{"formula": "Li₉O₄", "sg": "No. 162", "case": "element: O", "xc": "harmonic phonons in HSE06 (as a correction to r2SCAN's)", "ω_upper/ω_lower of the lowest phonon gap (HSE06, 1 if none)": 1, "E_ZPE from HSE06 phonons [meV/atom]": 79.0, "vibrational contribution to the entropy at T = 298 K at the HSE06 level [J/(mol K)]": 166, "heat capacity at 298 K in the harmonic approximation (HSE06) [J/(mol K)]": 229, "average vibrational frequency of oxygen atoms with the HSE06 hybrid functional [cm^-1]": 376, "HSE06 mean force constant of O [N/m]": 145}
{"formula": "Ba₅Ho₈Mn₄O₂₁", "sg": "No. 87", "xc": "r2SCAN+U", "isochoric heat capacity CV at T = 50 K [J/(mol K)]": 175, "isochoric heat capacity CV at T = 100 K [J/(mol K)]": 410, "isochoric heat capacity CV at T = 200 K [J/(mol K)]": 684, "isochoric heat capacity CV at T = 298 K [J/(mol K)]": 802, "isochoric heat capacity CV at T = 600 K [J/(mol K)]": 904, "isochoric heat capacity CV at T = 1000 K [J/(mol K)]": 931}
{"formula": "La3Ag2Al", "sg": "P-3m1", "xc": "DFT (r2SCAN)", "distance to the convex hull [meV/atom]": 38, "energy of cohesion [eV per atom]": 3.82, "DOS(EF) [per eV per atom]": 0.89, "bare Sommerfeld coefficient [mJ/(mol K²)]": 12.54, "mass per unit volume [g/cm^3]": 6.52}
{"formula": "As₃Li₂Ni₄P", "sg": "No. 38", "xc": "PBEsol+DMFT", "γ [mJ/(mol K²)]": 14.08}
{"formula": "LaNiO2", "sg": "P4/mmm", "xc": "PBEsol+DMFT", "γ [mJ/(mol K²)]": 23.496}
{"formula": "NaC₂O₃N₂H₃", "sg": "No. 11", "xc": "DFT (r2SCAN)", "isochoric heat capacity CV at T = 50 K [J/(mol K)]": 30, "isochoric heat capacity CV at T = 100 K [J/(mol K)]": 67, "isochoric heat capacity CV at T = 200 K [J/(mol K)]": 106, "isochoric heat capacity CV at T = 298 K [J/(mol K)]": 134, "isochoric heat capacity CV at T = 600 K [J/(mol K)]": 194, "isochoric heat capacity CV at T = 1000 K [J/(mol K)]": 229}
{"formula": "UCrP", "sg": "P21/m", "xc": "DFT (r2SCAN)", "distance to the convex hull [meV/atom]": 195, "energy of cohesion [eV per atom]": 4.81, "DOS(EF) [per eV per atom]": 0.68, "bare Sommerfeld coefficient [mJ/(mol K²)]": 4.83, "mass per unit volume [g/cm^3]": 10.99, "formation enthalpy with spin-orbit coupling [eV per atom]": -0.700}
{"formula": "antimony phosphate (SbPO4)", "sg": "No. 11", "xc": "PBEsol, harmonic, at constant volume", "constant-volume heat capacity at 298 K (PBEsol, harmonic approximation) [J/(mol K)]": 103.2}
{"formula": "B₄NbZr₂", "sg": "No. 71", "xc": "PBEsol+DMFT", "γ [mJ/(mol K²)]": 6.027}
{"formula": "Cs₃Pu₂Te₆Th", "sg": "No. 12", "xc": "r2SCAN+rVV10", "distance to the convex hull [meV/atom]": 0.0, "energy of cohesion [eV per atom]": 4.08, "DOS(EF) [per eV per atom]": 0.62, "bare Sommerfeld coefficient [mJ/(mol K²)]": 17.5, "mass per unit volume [g/cm^3]": 6.31}
{"formula": "Fe2RhGe", "sg": "F-43m", "xc": "DFT (r2SCAN)", "distance to the convex hull [meV/atom]": 62, "energy of cohesion [eV per atom]": 4.88, "DOS(EF) [per eV per atom]": 0.56, "bare Sommerfeld coefficient [mJ/(mol K²)]": 5.24, "mass per unit volume [g/cm^3]": 9.39}
{"formula": "Ni₃In₇ (Ni → Zn substitution at 1 of 6 Ni sites)", "xc": "DFT (r2SCAN)", "volume change on formation from the elements [%]": -8.56, "enthalpy of formation [eV/atom]": -0.1442, "signed distance to the convex hull of competing phases (negative if stable) [eV/atom]": 0.0122}
{"formula": "B₄Ni₂Ta", "sg": "No. 71", "xc": "DFT (r2SCAN)", "distance to the convex hull [meV/atom]": 39, "energy of cohesion [eV per atom]": 6.45, "DOS(EF) [per eV per atom]": 0.38, "bare Sommerfeld coefficient [mJ/(mol K²)]": 6.23, "mass per unit volume [g/cm^3]": 9.45, "formation enthalpy with spin-orbit coupling [eV per atom]": -0.444}
{"formula": "RuWO5", "sg": "Amm2", "case": "-0.75% biaxial strain in the (100) plane", "xc": "PBEsol+DMFT", "γ [mJ/(mol K²)]": 5.957}
{"formula": "Ca3CuZn8", "sg": "R3m", "xc": "DFT (r2SCAN)", "distance to the convex hull [meV/atom]": 112, "energy of cohesion [eV per atom]": 2.00, "DOS(EF) [per eV per atom]": 0.37, "bare Sommerfeld coefficient [mJ/(mol K²)]": 10.6, "mass per unit volume [g/cm^3]": 5.42}
{"formula": "NbO₅W", "sg": "No. 15", "xc": "PBEsol+DMFT", "γ [mJ/(mol K²)]": 10.087}
{"formula": "amorphous In55Zn39Ga6 oxide", "xc": "r2SCAN+rVV10", "remark": "a learned potential made the glass", "vibrational entropy (300 K) [k_B per atom]": 2.74, "vibrational zero-point energy [meV/atom]": 59.3}
{"formula": "zircon-type tantalum borate (TaBO4)", "xc": "r2SCAN, harmonic", "r2SCAN ratio of the top to the bottom of the first phonon gap (1 if gapless)": 1.04, "phonon zero-point energy computed with the r2SCAN functional [meV/atom]": 101.3, "vibrational entropy S_vib at 298 K (r2SCAN) [J/(mol K)]": 70.2}
{"formula": "W3CoNi4", "sg": "P4/mmm", "xc": "PBEsol+DMFT", "γ [mJ/(mol K²)]": 62.048}
{"formula": "CoHfRhSc", "sg": "No. 216", "case": "(110) surface, 4.5 Å film", "xc": "PBEsol+DMFT", "γ [mJ/(mol K²)]": 11.776}
{"formula": "AuHfTi", "sg": "No. 164", "case": "on the lattice of TiNbAu", "xc": "PBEsol+DMFT", "γ [mJ/(mol K²)]": 9.750}
{"formula": "AlSb₂Ti₅", "sg": "No. 140", "xc": "DFT (r2SCAN)", "distance to the convex hull [meV/atom]": 0.0, "energy of cohesion [eV per atom]": 4.58, "DOS(EF) [per eV per atom]": 0.69, "bare Sommerfeld coefficient [mJ/(mol K²)]": 12.96, "mass per unit volume [g/cm^3]": 5.95, "formation enthalpy with spin-orbit coupling [eV per atom]": -0.567}
{"formula": "AsPSc₄Se₂", "sg": "No. 10", "xc": "DFT (r2SCAN)", "distance to the convex hull [meV/atom]": 11, "energy of cohesion [eV per atom]": 5.23, "DOS(EF) [per eV per atom]": 0.42, "bare Sommerfeld coefficient [mJ/(mol K²)]": 7.92, "mass per unit volume [g/cm^3]": 4.59}
{"formula": "CuPt₄Zn₃", "sg": "No. 139", "xc": "DFT (r2SCAN)", "distance to the convex hull [meV/atom]": 0.0, "energy of cohesion [eV per atom]": 4.41, "DOS(EF) [per eV per atom]": 0.26, "bare Sommerfeld coefficient [mJ/(mol K²)]": 4.96, "mass per unit volume [g/cm^3]": 15.46, "formation enthalpy with spin-orbit coupling [eV per atom]": -0.502}
{"formula": "Cs4CdSb2Cl12", "sg": "R-3m", "xc": "r2SCAN+rVV10", "isochoric heat capacity CV at T = 50 K [J/(mol K)]": 260, "isochoric heat capacity CV at T = 100 K [J/(mol K)]": 374, "isochoric heat capacity CV at T = 200 K [J/(mol K)]": 441, "isochoric heat capacity CV at T = 298 K [J/(mol K)]": 458, "isochoric heat capacity CV at T = 600 K [J/(mol K)]": 469, "isochoric heat capacity CV at T = 1000 K [J/(mol K)]": 473}
{"formula": "BCuPt₃", "sg": "No. 12", "xc": "DFT (r2SCAN)", "distance to the convex hull [meV/atom]": 2, "energy of cohesion [eV per atom]": 5.67, "DOS(EF) [per eV per atom]": 0.33, "bare Sommerfeld coefficient [mJ/(mol K²)]": 3.95, "mass per unit volume [g/cm^3]": 15.82, "formation enthalpy with spin-orbit coupling [eV per atom]": -0.218}
{"formula": "Al₂FeNi₅", "sg": "No. 55", "xc": "DFT (r2SCAN)", "distance to the convex hull [meV/atom]": 17, "energy of cohesion [eV per atom]": 4.78, "DOS(EF) [per eV per atom]": 0.45, "bare Sommerfeld coefficient [mJ/(mol K²)]": 8.40, "mass per unit volume [g/cm^3]": 7.46}
{"formula": "Al₂Au₆Sn", "sg": "No. 12", "xc": "DFT (r2SCAN)", "distance to the convex hull [meV/atom]": 53, "energy of cohesion [eV per atom]": 3.64, "DOS(EF) [per eV per atom]": 0.30, "bare Sommerfeld coefficient [mJ/(mol K²)]": 6.30, "mass per unit volume [g/cm^3]": 13.19, "formation enthalpy with spin-orbit coupling [eV per atom]": -0.206}
{"formula": "AuHfNi₄", "sg": "No. 216", "xc": "PBEsol+DMFT", "γ [mJ/(mol K²)]": 13.716}
{"formula": "manganese nitrate (Mn(NO3)2)", "sg": "No. 205", "xc": "r2SCAN+U", "isochoric heat capacity CV at T = 50 K [J/(mol K)]": 38.7, "isochoric heat capacity CV at T = 100 K [J/(mol K)]": 82.8, "isochoric heat capacity CV at T = 200 K [J/(mol K)]": 117.9, "isochoric heat capacity CV at T = 298 K [J/(mol K)]": 139.5, "isochoric heat capacity CV at T = 600 K [J/(mol K)]": 184.5, "isochoric heat capacity CV at T = 1000 K [J/(mol K)]": 206.1}
{"formula": "Pt₅Zn₃", "sg": "No. 65", "xc": "DFT (r2SCAN)", "distance to the convex hull [meV/atom]": 1, "energy of cohesion [eV per atom]": 4.60, "DOS(EF) [per eV per atom]": 0.52, "bare Sommerfeld coefficient [mJ/(mol K²)]": 9.76, "mass per unit volume [g/cm^3]": 16.76, "formation enthalpy with spin-orbit coupling [eV per atom]": -0.467}
{"formula": "Ca₃Zn", "sg": "No. 62", "xc": "DFT (r2SCAN)", "distance to the convex hull [meV/atom]": 5, "DOS(EF) [per eV per atom]": 0.93, "bare Sommerfeld coefficient [mJ/(mol K²)]": 8.80, "mass per unit volume [g/cm^3]": 2.24, "experiment": "Ca3Zn (Re3B type, Cmcm): density 2.2 g/cm³ (X-ray density, X-ray diffraction)"}